Simulation summary

hybrid DFT (HSE06) gives NdNiB5O10 (space group P21/c) (remark: 4f moments left out) a max abs(m) in Ni atomic spheres of 1.74 μB.

hybrid DFT (HSE06) predicts that Na3Mg2FeO6 (space group C2/m) has a max abs(m) in Fe atomic spheres of 2.90 μB.

hybrid DFT (HSE06) predicts that MgMo2O4 (space group Fd-3m) has a max abs(m) in Mo atomic spheres of 1.67 μB.

hybrid DFT (HSE06) predicts that C$_{30}$H$_{28}$CuN$_8$O$_6$S$_2$ (space group P-1) has a max abs(m) in Cu atomic spheres of 0.74 μB.

hybrid DFT (HSE06) predicts that LiUSiO5 (space group C2/c) has a max abs(m) in U atomic spheres of 0.88 μB.

hybrid DFT (HSE06) gives Sr$_6$Mn$_3$RuO$_{14}$ (space group Amm2) a max abs(m) in Mn atomic spheres of 2.94 μB, a max abs(m) in Ru atomic spheres of 1.51 μB and a max abs(m) in O atomic spheres of 0.15 μB.

hybrid DFT (HSE06) predicts that MgTi14O25 (space group C2/c) has a max abs(m) in Ti atomic spheres of 0.65 μB.

hybrid DFT (HSE06) predicts that AgCr(PO$_4$)$_2$ (space group P-1) has a max abs(m) in Cr atomic spheres of 1.70 μB and a max abs(m) in Ag atomic spheres of 0.50 μB.

hybrid DFT (HSE06) gives Sr$_2$FeSbO$_6$ (space group P-1) a max abs(m) in Fe atomic spheres of 4.05 μB.

hybrid DFT (HSE06) predicts that Bi3CuO6 (space group Cmc21) has a max abs(m) in Cu atomic spheres of 0.52 μB and a max abs(m) in O atomic spheres of 0.13 μB.

hybrid DFT (HSE06) gives Ca$_2$ScMoO$_6$ (space group P2$_1$/c) a max abs(m) in Mo atomic spheres of 0.52 μB.

hybrid DFT (HSE06) gives CaMo$_3$(BO$_3$)$_4$ (space group C2) a max abs(m) in Mo atomic spheres of 1.73 μB.